First-principles data

r2SCAN+rVV10 run on amorphous Ge–Si–Te–Se (25 at.% Ge, 8 at.% Si, 14 at.% Te and 53 at.% Se) (remark: a learned potential made the glass; this method failed its lab check; its conductivities tend to be low) finished: k_AF (T = 300 K) = 0.142 W m-1 K-1, coefficient of thermal diffusivity at 300 K = 0.114 mm²/s